When AsBSn₂ (Cmcm) is calculated with DFT-r2SCAN, the volume per atom is 20.6 Å³ per atom.

We ran r²SCAN+U on FeLi₂Mg₂MnO₁₆P₄ (P1) and found that its density-of-states mass of conduction electrons is 15 m_0, its conduction-band effective DOS at 300 K is 1.5e+21 per cm³, its splitting between the lowest CB and the next like-spin CB is 0.51 eV, its density of states effective mass of holes is 19 m_0, its valence band effective density of states Nv at 300 K is 2.2e+21 per cm³ and its ΔE to next VB (same spin) is 0.31 eV.

We ran DFT-r2SCAN on Al₂Au₃Sr (Pnma) and found that its Au 5d orbital occupancy per atom is 9.7, its EF-referenced center of mass of the occupied Au 5d partial DOS is -5.21 eV, its Al 3p orbital occupancy per atom is 2.6 and its EF-referenced center of mass of the occupied Al 3p partial DOS is -3.69 eV.

When Bi₃Ge₂La₆Te (C2/m) is calculated with r²SCAN+rVV10, the mean net atomic charge of La from Bader analysis is 1.54 e, the mean net atomic charge of Ge from Bader analysis is -1.75 e, the mean net atomic charge of Bi from Bader analysis is -1.47 e and the mean net atomic charge of Te from Bader analysis is -1.31 e.

We ran r²SCAN+rVV10 with HSE06 band edges on InSe monolayer supported on VSe₂ (remark: this method failed a lab check: a barrier's change between two contacts, against spectra) and found that its Schottky barrier Φn is 1.054 eV and its Schottky barrier Φp is 1.358 eV.

When mobile holes (h⁺) in Ge₂Li₇ (Cmmm) is calculated with HSE06+SOC, the S at carrier concentration 1e+18 cm⁻³ and T = 900 K is -8 μV K⁻¹, the S at carrier concentration 1e+19 cm⁻³ and T = 900 K is -8 μV K⁻¹, the S at carrier concentration 1e+20 cm⁻³ and T = 900 K is -8 μV K⁻¹ and the S at carrier concentration 1e+21 cm⁻³ and T = 900 K is -11 μV K⁻¹.

When MgSeSnTe (P6₃mc) is calculated with GLLB-SC, the directional harmonic mean hole mass ⟨1/mh*⟩⁻¹ is 0.515 m_0.

When TiTaGe (P-62m) is calculated with DFT-r2SCAN, the nearest-neighbour Ti–Ge distance is 2.50 angstrom and the nearest-neighbour Ta–Ge distance is 2.74 angstrom.

When Ir₂ScTi (P4/mmm) is calculated with DFT-r2SCAN, the volume per atom is 15.7 Å³ per atom.

We ran r²SCAN+rVV10 shifted to the HSE06 gap on CeK₃P₂S₈ (P2₁/c) and found that its refractive index along the b axis at 589 nm is 1.97, its refractive index at 14° from [001] at a wavelength of 589 nm is 1.99 and its refractive index at 589 nm for light polarized at 13° to a is 1.99.

We ran DFT-r2SCAN on a defect pair of a substitutional Al impurity at the Zr site and a substitutional La impurity at the Hf site (Al_Zr–La_Hf) in HfO₄Zr (Pc) (an ordered alloy) (remark: the host may rearrange around Al_Zr–La_Hf(0)) and found that its (0/2-) charge transition level above the VBM is 0.70 eV.

We ran DFT-r2SCAN on LaY9Sc2 (P4/mmm) and found that its ρ is 4.39 g/cm³.